First-principles data

According to r2SCANh, MoO$_{6}$Sc$_{2}$ (P321, #150) has a cell volume V of 311.6 Å³ and a number of formula units Z of 3. At the r²SCAN level, BeO (P6$_{3}$/m, #176) shows a unit-cell volume of 97.41 Å³ and a number of atoms in the cell of 12. At the PBEsol level, BiCs$_{3}$O$_{9}$Ta$_{2}$ (P$\bar{3}$m1, #164) shows a cell volume V (15 atoms) of 215.5 Å³ and a volume per atom of 14.37 Å³. According to r²SCAN, Co6Al (R-3) has a volume of the conventional unit cell (hexagonal axes) of 237.1 Å³ and a number of atoms in the cell of 21. At the HISS level, K2CaMgAs2 (P-4m2) shows a volume of the unit cell (Z = 1) of 179.7 Å³. According to r²SCAN, Sr3ReN4 (Fmm2) has a conventional cell volume (Z = 4) of 547.8 Å³. At the r²SCAN level, K$_{2}$Kr$_{3}$Rb$_{4}$Te$_{3}$ (I4/mmm, #139) shows a unit cell volume of 966.2 Å³ and a number of formula units Z of 2. According to MS2, Al$_{2}$CdS$_{4}$ (P$\bar{4}$2m, #111) has a cell volume V of 157.3 Å³ and a number of atoms in the cell of 7. According to PET-OMAD-S (machine-learned potential), hexagonal-diamond Ge (P63/mmc) has a unit-cell volume (4 atoms) of 91.07 Å³. According to PBEsol, InGa2Al3Sb6 (R3) has a conventional cell volume (hexagonal axes, Z = 3) of 1074 Å³. According to r2SCAN+rVV10, CI$_{3}$La$_{3}$O$_{2}$ (C2/m, #12) has a cell volume of 957.6 Å³, a number of formula units Z of 4 and a volume per atom of 26.60 Å³. At the PBEsol level, PZn$_{7}$ (Fm$\bar{3}$m, #225) shows a unit cell volume of 457.5 Å³, a number of atoms in the cell of 32 and a volume per atom of 14.30 Å³.